First-principles data

r²SCAN+rVV10 predicts that Cs5Bi3B2S10 (P2/m, monoclinic) has a unit-cell volume (Z = 1) of 582.8 Å³. HSE gives LuCoIrGe2 (I-4m2) a unit cell volume of 162.3 Å³ and a number of atoms in the cell of 10. r²SCAN predicts that Ti2TaB4 (Imm2, orthorhombic) has a unit cell volume of 138.2 Å³ and a number of atoms in the cell of 14. GGA-PBEsol gives ScInN2 (P4/mmm, tetragonal) a unit cell volume of 48.28 Å³ and a number of formula units Z of 1.